Calculated properties

Task: estimate the DFT (r2SCAN) result for Ge1 Hf1 Ru4 Zn2 (P4/mmm, tetragonal).
Answer: electrons per atom (filled shells, Hf 5d) 3.0, band centre from the Fermi level (filled shells, Hf 5d) -2.59 eV, electrons per atom (filled shells, Ru 4d) 7.6, band centre from the Fermi level (filled shells, Ru 4d) -2.09 eV, electrons per atom (filled shells, Zn 3d) 9.9 and band centre from the Fermi level (filled shells, Zn 3d) -6.97 eV

Task: estimate the DFT (r2SCAN) result for La4NiAl12 (Im-3m).
Answer: electrons per atom (filled shells, Al 3p) 2.0 and band centre from the Fermi level (filled shells, Al 3p) -2.94 eV

Task: estimate the DFT (r2SCAN) result for Bi1 Cr1 Pd6 (P4/mmm, tetragonal).
Answer: electrons per atom (filled shells, Cr 3d) 4.8, band centre from the Fermi level (filled shells, Cr 3d) -1.70 eV, electrons per atom (filled shells, Pd 4d) 9.4, band centre from the Fermi level (filled shells, Pd 4d) -2.69 eV, electrons per atom (filled shells, Bi 6s) 1.7 and band centre from the Fermi level (filled shells, Bi 6s) -11.34 eV

Q: What does DFT (r2SCAN) give for Mg1 S3 Sc2 (Pnma, orthorhombic)?
A: The electrons per atom (filled shells, Sc 3d) is 2.0, the electrons per atom (filled shells, S 3p) is 5.0 and the band centre from the Fermi level (filled shells, S 3p) is -5.64 eV.

Q: What does DFT (r2SCAN) give for C1 Co2 La2 Zn2 (C2/m, monoclinic)?
A: The electrons per atom (filled shells, Zn 3d) is 9.9, the band centre from the Fermi level (filled shells, Zn 3d) is -7.04 eV, the electrons per atom (filled shells, C 2p) is 3.2 and the band centre from the Fermi level (filled shells, C 2p) is -3.63 eV.

Task: estimate the DFT (r2SCAN) result for LaPt2As2 (I4/mmm).
Answer: electrons per atom (filled shells, As 4s) 1.6, band centre from the Fermi level (filled shells, As 4s) -11.62 eV, electrons per atom (filled shells, As 4p) 3.4 and band centre from the Fermi level (filled shells, As 4p) -4.41 eV

Task: estimate the DFT (r2SCAN) result for In1 Mn1 Pd1 Pt1 (I-4m2, tetragonal).
Answer: electrons per atom (filled shells, In 5s) 1.2, band centre from the Fermi level (filled shells, In 5s) -6.73 eV, electrons per atom (filled shells, In 5p) 2.4 and band centre from the Fermi level (filled shells, In 5p) -3.92 eV

Q: What does r2SCAN+rVV10 give for Mn1 Pu1 Se3 Tl1 (Cmcm, orthorhombic)?
A: The electrons per atom (filled shells, Tl 6s) is 1.9, the band centre from the valence band top (filled shells, Tl 6s) is -4.99 eV, the electrons per atom (filled shells, Tl 6p) is 0.9, the electrons per atom (filled shells, Mn 3d) is 5.3, the band centre from the valence band top (filled shells, Mn 3d) is -3.34 eV and the electrons per atom (filled shells, Pu 6d) is 2.1.

Q: What does r2SCAN+rVV10 give for Cu1 Hf1 S3 Sn1 (Pmma, orthorhombic)?
A: The electrons per atom (filled shells, S 3p) is 4.7 and the band centre from the Fermi level (filled shells, S 3p) is -4.48 eV.

Task: estimate the DFT (r2SCAN) result for YMn4Ga4Al4 (I4/mmm).
Answer: electrons per atom (filled shells, Ga 4p) 2.3, band centre from the Fermi level (filled shells, Ga 4p) -3.53 eV, electrons per atom (filled shells, Al 3p) 2.3 and band centre from the Fermi level (filled shells, Al 3p) -3.86 eV

Q: What does r2SCAN+rVV10 give for In1 Se3 Tl1 Zr1 (P2_1/m, monoclinic)?
A: The electrons per atom (filled shells, Tl 6s) is 1.8, the band centre from the valence band top (filled shells, Tl 6s) is -5.52 eV, the electrons per atom (filled shells, Tl 6p) is 1.0, the electrons per atom (filled shells, In 5s) is 1.5, the band centre from the valence band top (filled shells, In 5s) is -3.89 eV and the electrons per atom (filled shells, In 5p) is 1.4.

Task: estimate the DFT (r2SCAN) result for Fe2 Sc5 Te2 (Cmcm, orthorhombic).
Answer: electrons per atom (filled shells, Te 5p) 4.7 and band centre from the Fermi level (filled shells, Te 5p) -4.09 eV

Q: What does DFT (r2SCAN) give for C2 In1 Ti4 Zn1 (P-6m2, hexagonal)?
A: The electrons per atom (filled shells, Ti 3d) is 2.8, the band centre from the Fermi level (filled shells, Ti 3d) is -2.11 eV, the electrons per atom (filled shells, Zn 3d) is 10, the band centre from the Fermi level (filled shells, Zn 3d) is -6.76 eV, the electrons per atom (filled shells, In 5s) is 1.2 and the band centre from the Fermi level (filled shells, In 5s) is -5.48 eV.

Task: estimate the DFT (r2SCAN) result for Pd1 Rh1 Sb1 (P4/nmm, tetragonal).
Answer: electrons per atom (filled shells, Sb 5p) 3.2 and band centre from the Fermi level (filled shells, Sb 5p) -4.38 eV

Q: What does DFT (r2SCAN) give for Mn1 Ni1 Ru1 Zn1 (P4mm, tetragonal)?
A: The electrons per atom (filled shells, Mn 3d) is 5.6, the band centre from the Fermi level (filled shells, Mn 3d) is -2.83 eV, the electrons per atom (filled shells, Ni 3d) is 8.9, the band centre from the Fermi level (filled shells, Ni 3d) is -2.14 eV, the electrons per atom (filled shells, Ru 4d) is 7.6 and the band centre from the Fermi level (filled shells, Ru 4d) is -2.58 eV.

Task: estimate the DFT (r2SCAN) result for Ga3 Y1 Zn2 (P-1, triclinic).
Answer: electrons per atom (filled shells, Ga 4p) 2.6 and band centre from the Fermi level (filled shells, Ga 4p) -3.33 eV